Simulation summary

compound & space group & case & functional & remark & computed band gap [eV] & observed \\
\hline
Sc2S3 & Fddd, No. 70 & - & HSE06 hybrid DFT & - & 1.99 & band gap 2.8 eV \\
MgNiO2 & I4_1/amd, No. 141 & - & GW (G0W0 from r2SCAN) & - & 4.41 & - \\
CoPt5As & P4/mmm, No. 123 & - & HSE06 hybrid DFT & - & 0.00 & - \\
BaSnH2Cl8 & P-1, No. 2 & - & r2SCAN+rVV10 & - & 3.11 & - \\
cubic CdS & F-43m, No. 216 & uniaxial strain ∥ [110]: -1% & DFT (PBEsol) & - & 0.94 & unstrained CdS (sphalerite, F-43m): band gap 2.42 eV (298 K) \\
RbCdBiBrCl5 & P1, No. 1 & - & HSE06 hybrid DFT & - & 4.87 & - \\
NiAg2SnTe4 & I-42m, No. 121 & - & r2SCAN meta-GGA & - & 0.00 & - \\
CsRbAu2I2F4 & Cm & - & HSE06 hybrid DFT & - & 1.74 & - \\
Hf2Co12P7 & P-6 & - & r2SCAN meta-GGA & - & 0.00 & - \\
NaV2O4 & C2/c, No. 15 & - & r2SCANh & - & 1.16 & - \\
Hf4P5 & I4/m & - & TPSS & - & 0.00 & - \\
Cu3Se2Cl & Cc, No. 9 & - & r2SCAN meta-GGA & - & 0.00 & - \\
Lu2TiO5 & Pnma, No. 62 & - & HSE06 hybrid DFT & - & 4.85 & - \\
In5GaSn2 & Pbam, No. 55 & - & HSE06 hybrid DFT & - & 0.00 & - \\
HfTaIn4 & P4/mmm, No. 123 & ε_biax = -2% in the (001) plane & DFT (PBEsol) & - & 0.00 & - \\
Pb3SnS4 & Cmmm, No. 65 & at a pressure of 6 GPa & PBE0 & doubtful: the run may have ended in a false, metastable or unconverged electronic or spin state & 0.79 & - \\
PbGe8Si3 & P3m1 & - & HSEsol & - & 0.00 & - \\
La2Ge2S3OCl2 & Pm, No. 6 & - & HSE06 hybrid DFT & - & 1.73 & - \\
La2IrCuGe4 & Amm2, No. 38 & - & r2SCAN meta-GGA & - & 0.00 & - \\
YLiO2 & P6_3/mmc, No. 194 & - & SCAN & - & 3.79 & - \\
Pb2Cd2SSe3 & Pm, No. 6 & - & r2SCAN meta-GGA & - & 0.80 & - \\
orthorhombic BeSiN2(100) surface & - & t_film = 7.5 Å & HSE06 hybrid DFT & - & 3.84 & - \\
LiZn2GaSe4 & I-42m, No. 121 & - & HSE06 hybrid DFT & - & 2.75 & - \\
CaCrNpO6 & P-31c & - & r2SCAN+U & - & 0.47 & - \\
Mg3MnSe4 & P-43m, No. 215 & - & r2SCAN+rVV10 & - & 2.73 & - \\
SrMgRu2Ge2 & P4mm, No. 99 & - & HSE06 hybrid DFT & - & 0.00 & - \\
TlS3Br & P-1, No. 2 & - & HSE06 hybrid DFT & - & 2.39 & - \\
CsTlSiF6 & P312, No. 149 & - & r2SCAN meta-GGA & - & 4.98 & - \\
Ce3ThPu2N6 & C2/m, No. 12 & - & HSE06 hybrid DFT & - & 0.00 & - \\
PbS2 & P-3m1, No. 164 & - & HSE06+D3 & - & 0.84 & - \\
Hg3ZnS4 & Cm & (010) surface, 10.1 Å film & r2SCAN+rVV10 & - & 1.17 & - \\
Rb3NaMn2Cl8 & P-3m1, No. 164 & - & HSE06 hybrid DFT & - & 5.32 & - \\